Calculated properties

Calculations on MnBaO₄ (#19) with r2SCAN+U yield an effective electron mass in the a direction of 8.4 m₀, an electron effective mass along c of 12 m₀ and an electron effective mass along b of 15 m₀. Calculations on Rh3PtGa2 (P-3m1) with vdW-DF2 yield a density of electronic states g(E) within roughly 0.2 eV on either side of the Fermi level of 0.563 states/eV per atom. With DFT-HSE06, we obtain for RuPt4NiSi4 (Amm2) (+1% uniaxial strain along [100], other dimensions held) a computed electronic band gap of 0.00 eV. With PET-OMat-S (machine-learned potential), we obtain for Sn₈Au₂Pd₃Cu (#6) a bulk elastic modulus of 76 GPa. Calculations on FeV2Se4 (Cm) with r2SCAN+U and HSE06 yield a max. longitudinal piezo coefficient e of 0.62 C m⁻², a maximum longitudinal piezoelectric strain coefficient of 7.2 pC/N, a largest shear piezoelectric modulus d of 12.6 pC/N, a magnitude of the piezoelectric charge constant under hydrostatic pressure of 4.5 pC/N, a maximum longitudinal g coefficient of 41.0 mV m/N and a largest electromechanical coupling k_t² of 2.0 %. With DFT-r2SCAN, we obtain for scheelite-type ReKO₄ a single-crystal elastic constant C11 of 40.5 GPa, a single-crystal elastic constant C12 of 18.5 GPa, a single-crystal elastic constant C13 of 17.4 GPa, a single-crystal elastic constant C33 of 41.1 GPa, a single-crystal elastic constant C44 of 15.6 GPa and a single-crystal elastic constant C66 of 16.4 GPa. Calculations on YPS₄ (#142) with DFT-r2SCAN yield a maximum polar LO phonon wavenumber of 602 cm^-1. With WC, we obtain for Ta₃Si (#139) (in the unit cell of Zr₃Si) a density of electronic states g(E) within roughly 0.2 eV on either side of the Fermi level of 1.379 states/eV per atom and an average v_F of 2.219 10⁵ m/s. With r2SCAN+U, we obtain for GdNi2O4 (C2/c) an energy above the hull (EAH) of 118 meV/atom and a density of 7.22 g/cm3. Calculations on Au₂KRb₄Br₃ (#123) with r2SCAN+rVV10 yield a shear modulus of 12 GPa and an E of 29 GPa. Calculations on NpRb₃Sb₃Se₈ (#166) with r2SCAN+rVV10 yield an energy above the hull (EAH) of 31 meV/atom, an atomisation energy per atom of 3.45 eV/atom, a density of 5.11 g/cm3 and a SOC-corrected formation energy of -0.945 eV/atom. Calculations on Ba6Au2TlI3 (C2/m) with r2SCAN+rVV10 yield a Fermi-level DOS projected onto Ba 5d orbitals (per eV per Ba atom) of 0.55, a Fermi-level DOS projected onto Au 5d orbitals (per eV per Au atom) of 0.018, a Fermi-level DOS projected onto Tl 6s orbitals (per eV per Tl atom) of 0.008, a Fermi-level DOS projected onto Tl 6p orbitals (per eV per Tl atom) of 0.82 and a Fermi-level DOS projected onto I 5p orbitals (per eV per I atom) of 0.026. With DFT-r2SCAN, we obtain for Heusler LiAg2In (Fm-3m) a single-crystal elastic constant C11 of 77.6 GPa, a single-crystal elastic constant C12 of 66.5 GPa and a single-crystal elastic constant C44 of 41.0 GPa. Calculations on MgPd5Al4 (P4/mmm) with HSE12s yield a computed electronic band gap of 0.00 eV. Calculations on the a-Ga₀.₉Ba₀.₁O₁.₄₅/4H-SiC insulator-semiconductor interface with dielectric-dependent PBE0 (remark: a learned potential made the glass) yield a computed E_g of the dielectric of 5.096 eV. Calculations on NbAlO₄ (#13) (at T = 600 K) with DFT-r2SCAN yield a lattice thermal conductivity κ_L in the a direction of 5.5 W/m·K, a b-direction phonon thermal conductivity k_ph of 3.5 W/m·K and a lattice thermal conductivity along the c axis of 6.0 W/m·K.